Calculated properties

compound, space group, method, result
Hf₃WN₄, "Cmmm, orthorhombic", DFT (LDA), volume of the unit cell (Z = 2) 172.1 Å³
VIr₅, "Cmmm, orthorhombic", DFT-PBEsol, cell volume (12 atoms) 165.4 Å³
Zr₂NbIr₂, "Immm, orthorhombic", DFT-HSE06, cell volume V (10 atoms) 189.9 Å³
MgCd₃SeTe₃, "Cm, monoclinic", AM05, unit-cell volume (16 atoms) 525.4 Å³
Ca2P6O17, P21, r2SCAN+rVV10, unit-cell volume 736.0 Å³; number of atoms in the cell 50; volume per atom 14.72 Å³
AlTlS₂, "P6₃/mmc, hexagonal", DFT-r2SCAN, volume of the unit cell (Z = 2) 165.8 Å³; volume per atom 20.72 Å³
Li4ZnFe3O8, R-3m, DFT-r2SCAN, "unit cell volume (hexagonal axes, 48 atoms) 430.6 Å³; volume per atom 8.970 Å³"
Hg₂ZnSeTe₂, "P3m1, trigonal", DFT-PBEsol, unit-cell volume 182.4 Å³; number of atoms in the cell 6; volume per atom 30.40 Å³
Cs₂CrO₄ (cesium chromate), "Pnma, orthorhombic", rev-vdW-DF2, unit-cell volume 588.3 Å³; number of atoms in the cell 28
SnHfSi2O8, Cmmm, MACE-MPA-0 (machine-learned potential), cell volume 244.1 Å³; number of formula units Z 2
InCu₂Sb, "R3̄m, rhombohedral", r2SCAN+rVV10, "volume of the unit cell (hexagonal axes, 12 atoms) 228.4 Å³; volume per atom 19.04 Å³"
InAl₄Sb₅, "R3m, rhombohedral", PET-OMat-S (machine-learned potential), cell volume (hexagonal axes) 942.4 Å³; number of formula units Z 3
Li₁₆Fe₈CrB₇O₃₂, "C2, monoclinic", DFT-HSE06, unit-cell volume 1230 Å³; number of formula units Z 2; volume per atom 9.610 Å³
MgCu₂SiS₂TeSe, "Cm, monoclinic", DFT-r2SCAN, conventional cell volume (Z = 2) 342.4 Å³; volume per atom 21.40 Å³
ZnSbTe, "Pmn2₁, orthorhombic", N12, volume of the unit cell 152.6 Å³; number of formula units Z 2
Mg₈S₇Se, "P3m1, trigonal", PET-OMAD-S (machine-learned potential), unit-cell volume 367.5 Å³; number of formula units Z 1
InB₃N₄, "Amm2, orthorhombic", MS1, unit cell volume 158.2 Å³; number of formula units Z 2
Ga₂AlSbAs₂, "C222, orthorhombic", DFT-HSE06, unit cell volume (Z = 4) 483.6 Å³
TmMn2Sn2, I4/mmm, PET-OMat-S (machine-learned potential), volume of the conventional unit cell 205.0 Å³; number of atoms in the cell 10
RuAl₂, "I4/mmm, tetragonal", GAM, volume of the conventional unit cell (Z = 2) 82.36 Å³
Li₂PdAu, "I4/mmm, tetragonal", DFT-r2SCAN, unit cell volume (Z = 2) 113.1 Å³
ErFe₃C₃, "P6₃/mmc, hexagonal", DFT-PBE, unit cell volume 149.7 Å³; number of formula units Z 2
Hf₂ZrTiN₄, "Pmmm, orthorhombic", DFT-PBEsol, volume of the unit cell 88.27 Å³; number of atoms in the cell 8; volume per atom 11.03 Å³
Cu₂Mg₇S₈, "P3̄m1, trigonal", DFT-PBEsol, unit-cell volume 286.1 Å³; number of formula units Z 1